TiRu3O6 in P-1; r2SCAN+U; volume of the conventional unit cell 868.0 Å³; number of atoms in the cell 80
Pt3Au2Ga2 in R-3m; HISS; volume of the conventional unit cell (hexagonal axes) 343.7 Å³; number of formula units Z 3; volume per atom 16.36 Å³
C10H4N4S4 in P21/c; r2SCAN+D3(BJ); volume of the conventional unit cell (44 atoms) 564.7 Å³
rutile titanium(IV) oxide in P42/mnm; DFT (LDA); volume of the conventional unit cell (Z = 2) 60.72 Å³
HfNb4Mo5 in P4/mmm; DFT (r2SCAN); volume of the conventional unit cell (10 atoms) 169.5 Å³; volume per atom 16.95 Å³
La2ScZr4S10 in C2/m; DFT (r2SCAN); volume of the conventional unit cell 726.6 Å³; number of formula units Z 2
GdYCF2 in P3m1; DFT (r2SCAN); volume of the conventional unit cell 75.40 Å³; number of atoms in the cell 5
Ir2ZnAl in P4/mmm; MACE-MPA-0 (machine-learned potential); volume of the conventional unit cell (Z = 1) 55.01 Å³
VRh3 in R-3m; optPBE-vdW; volume of the conventional unit cell (hexagonal axes) 166.2 Å³; number of formula units Z 3
ScNaNbVO7 in P1; DFT-PBEsol; volume of the conventional unit cell (11 atoms) 152.4 Å³
YScS2 in I41/amd; DFT-PBEsol; volume of the conventional unit cell 300.8 Å³; number of formula units Z 4
HfCoGe2Si2 in R3m; PW91; volume of the conventional unit cell (hexagonal axes) 299.9 Å³; number of atoms in the cell 18; volume per atom 16.66 Å³